{"formula": "Y₂ScPd₅Al₂", "sg": "P4/mbm", "xc": "r²SCAN", "real part of the dielectric function at 633 nm": -5.2, "imaginary permittivity ε″ at 633 nm": 8.7}
{"formula": "V₆FeCo", "sg": "Pm3̄", "xc": "r²SCAN", "real part of the dielectric function at 633 nm": -12, "imaginary permittivity ε″ at 633 nm": 40}
{"formula": "Mg₂NbIr₅B₂", "sg": "P4/mbm", "xc": "r²SCAN", "real part of the dielectric function at 633 nm": 8.7, "imaginary permittivity ε″ at 633 nm": 21}
{"formula": "Mg₆RhPt₂", "sg": "P3̄m1", "xc": "r²SCAN", "real part of the dielectric function at 633 nm": -7.4, "imaginary permittivity ε″ at 633 nm": 13}
{"formula": "CsPa₂O₆", "sg": "Fd3̄m", "xc": "r²SCAN", "real part of the dielectric function at 633 nm": 1.9, "imaginary permittivity ε″ at 633 nm": 1.2}
{"formula": "YNi3Ga2", "sg": "P6/mmm", "xc": "r²SCAN", "real part of the dielectric function at 633 nm": -4.7, "imaginary permittivity ε″ at 633 nm": 9.2}
{"formula": "Hf₂MoPt", "sg": "Fm3̄m", "xc": "r²SCAN", "real part of the dielectric function at 633 nm": -1.5, "imaginary permittivity ε″ at 633 nm": 25}
{"formula": "Y6Ge3TeS2", "sg": "C2/m", "xc": "r2SCAN+rVV10", "real part of the dielectric function at 633 nm": 4.7, "imaginary permittivity ε″ at 633 nm": 10}
{"formula": "La₄AsPS₂", "sg": "P2/m", "xc": "r2SCAN+rVV10", "real part of the dielectric function at 633 nm": 4.8, "imaginary permittivity ε″ at 633 nm": 0.94}
{"formula": "SrMgCu₄", "sg": "F4̄3m", "xc": "r²SCAN", "real part of the dielectric function at 633 nm": -12, "imaginary permittivity ε″ at 633 nm": 13}
{"formula": "HfNb₂In", "sg": "P4/mmm", "xc": "r²SCAN", "real part of the dielectric function at 633 nm": 0.59, "imaginary permittivity ε″ at 633 nm": 24}
{"formula": "Y₂WMoC₃", "sg": "Cm", "xc": "r²SCAN", "real part of the dielectric function at 633 nm": 3.5, "imaginary permittivity ε″ at 633 nm": 14}
{"formula": "Fe₃Co₅", "sg": "I4mm", "xc": "r²SCAN", "real part of the dielectric function at 633 nm": -3.6, "imaginary permittivity ε″ at 633 nm": 18}
{"formula": "Y8NTe4S3", "sg": "R-3m", "xc": "r²SCAN", "real part of the dielectric function at 633 nm": 1.9, "imaginary permittivity ε″ at 633 nm": 9.6}
{"formula": "Ba₄Ag₃Sn", "sg": "Pmm2", "xc": "r²SCAN", "real part of the dielectric function at 633 nm": -3.4, "imaginary permittivity ε″ at 633 nm": 10}
{"formula": "EuOsIrSi2", "sg": "I-4m2", "xc": "r²SCAN", "real part of the dielectric function at 633 nm": 5.7, "imaginary permittivity ε″ at 633 nm": 13}
{"formula": "La₂Pd₅Ga₃", "sg": "Ibam", "xc": "r²SCAN", "real part of the dielectric function at 633 nm": -4.3, "imaginary permittivity ε″ at 633 nm": 16}
{"formula": "Ta₃S₄", "sg": "P6₃/m", "xc": "r²SCAN", "real part of the dielectric function at 633 nm": 6.3, "imaginary permittivity ε″ at 633 nm": 12}
{"formula": "Au3Sb2", "sg": "Ibam", "xc": "r²SCAN", "real part of the dielectric function at 633 nm": -13, "imaginary permittivity ε″ at 633 nm": 22}
{"formula": "Sc₃RhIn₃Sn₂", "sg": "P6̄2m", "xc": "r²SCAN", "real part of the dielectric function at 633 nm": 8.2, "imaginary permittivity ε″ at 633 nm": 19}
{"formula": "LaAg₂In", "sg": "Fm3̄m", "xc": "r²SCAN", "real part of the dielectric function at 633 nm": -10, "imaginary permittivity ε″ at 633 nm": 13}
{"formula": "Mg₆PtIn₃", "sg": "Pnnm", "xc": "r²SCAN", "real part of the dielectric function at 633 nm": -23, "imaginary permittivity ε″ at 633 nm": 18}
{"formula": "YPtAuZn", "sg": "R3m", "xc": "r²SCAN", "real part of the dielectric function at 633 nm": -9.2, "imaginary permittivity ε″ at 633 nm": 12}
{"formula": "Ca₂Rh₅GaB₂", "sg": "P4/mbm", "xc": "r²SCAN", "real part of the dielectric function at 633 nm": 2.8, "imaginary permittivity ε″ at 633 nm": 16}
{"formula": "ThFe5", "sg": "P6/mmm", "xc": "r²SCAN", "real part of the dielectric function at 633 nm": -0.86, "imaginary permittivity ε″ at 633 nm": 26}
{"formula": "FeNi₃", "sg": "P4/mmm", "xc": "r²SCAN", "real part of the dielectric function at 633 nm": -8.4, "imaginary permittivity ε″ at 633 nm": 24}
{"formula": "Co₃FeN₄", "sg": "I4̄2m", "xc": "r²SCAN", "real part of the dielectric function at 633 nm": -12, "imaginary permittivity ε″ at 633 nm": 26}
{"formula": "scandium monoxide (ScO)", "sg": "P6₃/mmc", "xc": "r²SCAN", "real part of the dielectric function at 633 nm": 3.1, "imaginary permittivity ε″ at 633 nm": 5.5}
{"formula": "ZrIr2Zn", "sg": "P4/mmm", "xc": "r²SCAN", "real part of the dielectric function at 633 nm": 13, "imaginary permittivity ε″ at 633 nm": 28}
{"formula": "Sm2Cu2In", "sg": "P4/mbm", "xc": "r²SCAN", "real part of the dielectric function at 633 nm": -1.8, "imaginary permittivity ε″ at 633 nm": 15}
{"formula": "ZrTa₂NbB₄", "sg": "Pmm2", "xc": "r²SCAN", "real part of the dielectric function at 633 nm": 1.7, "imaginary permittivity ε″ at 633 nm": 19}
{"formula": "Sr2CuIn3", "sg": "Cm", "xc": "r²SCAN", "real part of the dielectric function at 633 nm": -2.4, "imaginary permittivity ε″ at 633 nm": 25}